Calculations on Cd2Al2Se3Te2 (space group P-3m1) with PET-MAD-S 1.6+D3(BJ) (machine-learned potential) yield a unit cell volume of 242.4 Å³ and a number of atoms in the cell of 9. With vdW-DF-cx, we obtain for SnPbS2 (space group P4mm) a unit cell volume of 100.4 Å³ and a number of atoms in the cell of 4. With DFT (r2SCAN), we obtain for VTaMoIr (space group F-43m) a unit cell volume (Z = 4) of 242.3 Å³. Calculations on Sc2VAsO8 (space group I-4) with hybrid DFT (HSE06) yield a unit cell volume (24 atoms) of 249.1 Å³ and a volume per atom of 10.38 Å³. With hybrid DFT (HSE06), we obtain for CdZn4O5 (space group I-4m2) a unit cell volume of 254.2 Å³ and a number of formula units Z of 2. With r2SCAN+U, we obtain for sodium vanadium jarosite (NaV3(SO4)2(OH)6) a unit cell volume (hexagonal axes, Z = 3) of 773.8 Å³. With hybrid DFT (HSE06), we obtain for BaCa3La2Nb2O12 (space group Pm) a unit cell volume of 293.4 Å³, a number of formula units Z of 1 and a volume per atom of 14.67 Å³. Calculations on YBC3 (space group Pbam) with DFT (PBE) yield a unit cell volume (20 atoms) of 201.8 Å³. With DFT (PBEsol), we obtain for MnCo3 (space group R-3m) a unit cell volume (hexagonal axes) of 360.4 Å³ and a number of formula units Z of 9. Calculations on Sn2HfGeN4 (space group Cm) with CAM-B3LYP yield a unit cell volume (Z = 2) of 249.9 Å³. With DFT (PBEsol), we obtain for Y3RuGe2 (space group Pnma) a unit cell volume (24 atoms) of 533.8 Å³. Calculations on Sr3Pt8Bi (space group R3m) with DFT (r2SCAN) yield a unit cell volume (hexagonal axes, 36 atoms) of 713.2 Å³. With DFT-LDA, we obtain for NiTaF6 (space group Fm-3m) (remark: doubtful) a unit cell volume of 497.0 Å³ and a number of formula units Z of 4. With r2SCAN+rVV10, we obtain for Li2SiO3 (space group Cmc21) a unit cell volume (24 atoms) of 231.4 Å³. With PET-MAD-S 1.6+D3(BJ) (machine-learned potential), we obtain for PbHg5S3Se3 (space group Cm) a unit cell volume (24 atoms) of 682.1 Å³ and a volume per atom of 28.42 Å³. With SevenNet-0+D3(BJ) (machine-learned potential), we obtain for Zn6Sb3AsO12 (space group Pc) a unit cell volume of 684.2 Å³ and a number of formula units Z of 2. Calculations on pirquitasite (Ag2ZnSnS4) (space group I-4) with hybrid DFT (HSE06) yield a unit cell volume of 371.8 Å³ and a number of atoms in the cell of 16. With DFT (r2SCAN), we obtain for Ru2NiSi6 (space group I4/mmm) a unit cell volume of 255.5 Å³ and a number of atoms in the cell of 18. With DFT-LDA, we obtain for Ga2NP (space group R3m) a unit cell volume (hexagonal axes, Z = 3) of 183.5 Å³. Calculations on TiSn3S4Te3Se (space group Cm) with DFT (r2SCAN) yield a unit cell volume (24 atoms) of 650.6 Å³. With r2SCAN+D3(BJ), we obtain for Sn2TeSe6 (space group P-31m) a unit cell volume of 242.6 Å³ and a number of formula units Z of 1. Calculations on TlSc4Se3 (space group Cmmm) with DFT (r2SCAN) yield a unit cell volume of 346.6 Å³ and a number of atoms in the cell of 16. With DFT (PBEsol), we obtain for zircon-type ScVO4 (space group I41/amd) a unit cell volume of 279.6 Å³ and a number of formula units Z of 4. Calculations on Hf5TeS3 (space group Cm) with DFT (PBEsol) yield a unit cell volume of 358.0 Å³ and a number of formula units Z of 2. With DFT (r2SCAN), we obtain for MnCoAl2 (space group I4/mmm) a unit cell volume (Z = 2) of 100.3 Å³ and a volume per atom of 12.54 Å³. Calculations on Y2SnTe4 (space group Cm) with PET-OMat-S (machine-learned potential) yield a unit cell volume of 496.9 Å³ and a number of atoms in the cell of 14. Calculations on Ba4Hf3PbO12 (space group P4/mmm) with LAK yield a unit cell volume of 302.4 Å³ and a number of atoms in the cell of 20. With r2SCAN+U+rVV10, we obtain for Cu2CoSbO5 (space group P-1) a unit cell volume of 221.2 Å³ and a number of atoms in the cell of 18. Calculations on ScSb2 (space group P4/nmm) with r2SCAN+rVV10 yield a unit cell volume (Z = 2) of 147.6 Å³ and a volume per atom of 24.60 Å³. Calculations on Pt2SiGe (space group Pmc21) with DFT (PBE) yield a unit cell volume of 129.3 Å³ and a number of formula units Z of 2. Calculations on YSc2N3 (space group C2/m) with DFT-LDA yield a unit cell volume of 286.6 Å³ and a number of atoms in the cell of 24. With PBEsol+D3, we obtain for 1T-SnS2 a unit cell volume (Z = 1) of 65.15 Å³.